First-principles data

Q: What does r2SCAN+rVV10 give for monoclinic AuPTe in P2_1?
A: The unit-cell volume (Z = 2) is 150.5 Å³ and the volume per atom is 25.09 Å³.

Task: estimate the DFT (r2SCAN) result for orthorhombic NaTa3O8 in Ibam.
Answer: conventional cell volume 529.9 Å³ and number of atoms in the cell 48

Task: estimate the DFT (r2SCAN) result for orthorhombic HfTa2C3 in Immm.
Answer: unit-cell volume 138.0 Å³ and number of atoms in the cell 12

Task: estimate the DFT (r2SCAN) result for Lu2CuN3 in Immm.
Answer: conventional cell volume (12 atoms) 142.0 Å³

Task: estimate the DFT (r2SCAN) result for trigonal Ti2NH2 in P-3m1.
Answer: cell volume V (Z = 1) 40.05 Å³

Q: What does GFN1-xTB (tight binding) give for monoclinic Ge3Si in C2/m?
A: The cell volume V is 379.3 Å³, the number of formula units Z is 4 and the volume per atom is 23.71 Å³.

Q: What does DFT (LDA) give for monoclinic CaZnAs in C2/m?
A: The unit cell volume is 254.8 Å³ and the number of atoms in the cell is 12.

Task: estimate the DFT (r2SCAN) result for rhombohedral In2Ti5N3 in R-3m.
Answer: conventional cell volume (hexagonal axes, 30 atoms) 399.6 Å³

Q: What does DFT (PBEsol) give for rhombohedral NbP in R3m?
A: The unit-cell volume (hexagonal axes, Z = 6) is 188.8 Å³ and the volume per atom is 15.73 Å³.

Q: What does hybrid DFT (HSE06) give for orthorhombic GaAl3AsSb3 in Amm2?
A: The volume of the conventional unit cell is 442.8 Å³ and the number of atoms in the cell is 16.

Task: estimate the DFT (r2SCAN) result for tetragonal BaSc4Ir3Cu in P4/nmm.
Answer: cell volume (18 atoms) 380.2 Å³

Q: What does vdW-DF2 give for corundum-type Ti2O3?
A: The unit cell volume (hexagonal axes, 30 atoms) is 330.6 Å³ and the volume per atom is 11.02 Å³.